Formula; Symmetry; System; Theory; Sommerfeld coefficient [mJ/(mol K²)]
hexagonal Cu3BiO4; P63/mmc; -; PBEsol+DMFT; 8.328
cubic Pd3In; Pm-3m; uniaxial strain ε = +1.6% along [110]; PBEsol+DMFT; 4.844
tetragonal MnGaSi; I4/mmm; -; PBEsol+DMFT; 6.042
tetragonal ScNiCu; I4mm; (110) surface plane, 4.5 Å thick layer; PBEsol+DMFT; 2.070
hexagonal CoNiGe; P-62m; -; PBEsol+DMFT; 9.750
cubic NiCuTe; F-43m; -; PBEsol+DMFT; 4.413
trigonal Ti6Y2N; P-3m1; 3 GPa; PBEsol+DMFT; 22.167
monoclinic VPtS2Se2; C2/m; sheet, 1 layer thick; PBEsol+DMFT; 14.832
Cr5Al; Cmmm; -; PBEsol+DMFT; 29.346
tetragonal Rb2VI5Br; I4mm; -; PBEsol+DMFT; 90.99
NbRuNiCu; Pmmm; -; PBEsol+DMFT; 2.160
KRh2P2; I4/mmm; -; PBEsol+DMFT; 3.565
tetragonal YNi4Sb2; P42/mnm; -; PBEsol+DMFT; 17.066
orthorhombic Sc2NiAs; Amm2; -; PBEsol+DMFT; 5.332
Sc2ZrTiCu8; I4/mmm; -; PBEsol+DMFT; 26.22
TiNi4P2; P42/mnm; -; PBEsol+DMFT; 22.652